Ge1 Mg2 Pd5 Si2 (P4/mbm) by DFT (r2SCAN) => theoretical E_gap 0.0 eV
As4 Be1 Ge1 Si1 Zn1 (I-4) by MN15-L => theoretical E_gap 1.1 eV
Ag1 Cl3 Ga1 H2 Si3 (P-1) by hybrid DFT (HSE06) => theoretical E_gap 2.9 eV
Al1 Ga1 Mg1 Se4 (I-4) by r2SCAN+rVV10 => theoretical E_gap 2.8 eV
AgK2Rb2F5 (C2/m) by hybrid DFT (HSE06) => theoretical E_gap 4.8 eV
BeSe (P42/mnm) by DFT (r2SCAN) => theoretical E_gap 3.3 eV [observed: BeSe (F-43m): band gap = 4.2 eV]
Ag2ScAlO4 (P2/m), 1 + 1 superlattice by HISS => theoretical E_gap 3.8 eV
Mg2 Pd3 Pt1 (Cmmm), biaxial ε∥ = +1.5%, (001) plane by DFT (r2SCAN) => theoretical E_gap 0.0 eV
In1 Zn1 Zr2 (P4/mmm) by r2SCAN+SOC => theoretical E_gap 0.0 eV
MgZrPd2 (P63/mmc) by TM => theoretical E_gap 0.0 eV
(100)-oriented Ge1 Mg2 Pt1 Sr1 surface (I4mm), film thickness 4.4 Å by hybrid DFT (HSE06) => theoretical E_gap 0.0 eV
Li3Sc3TiSe8 (R-3m) by DFT (r2SCAN) => theoretical E_gap 0.8 eV
Al3 In3 P5 Sb1 (P3m1), biaxial ε∥ = -1.5%, (10-10) plane by hybrid DFT (HSE06) => theoretical E_gap 0.0 eV
C24H10F10Hg (P-1) by r2SCAN+rVV10 => theoretical E_gap 3.5 eV
In1 Na1 S2 (R-3m), start: r²SCAN by GW (G0W0 from r2SCAN) => theoretical E_gap 3.4 eV [observed: band gap = 2.3 eV]
Al2 B2 Mn3 (Cmmm), FM ordering by HISS => theoretical E_gap 0.0 eV
Ag2 Au1 In1 (P3m1) by DFT-LDA => theoretical E_gap 0.0 eV
In1 Ir1 Se3 (C2/m) by hybrid DFT (HSE06) => theoretical E_gap 0.7 eV
Ba2 S8 Zr3 (C2/m) by r2SCAN+rVV10 => theoretical E_gap 1.8 eV
Si7 Sn9 (P3m1), under 4 GPa by hybrid DFT (HSE06) => theoretical E_gap 0.0 eV
Ag1 La1 Zn2 (Pnma) by hybrid DFT (HSE06) => theoretical E_gap 0.0 eV
Hf3 S2 Zr1 (P-3m1) by hybrid DFT (HSE06) => theoretical E_gap 0.0 eV
N4 Sr4 Ti1 (P-1) by hybrid DFT (HSE06) => theoretical E_gap 1.9 eV
Ge1 Pt3 (I4/mcm) by DFT (r2SCAN) => theoretical E_gap 0.0 eV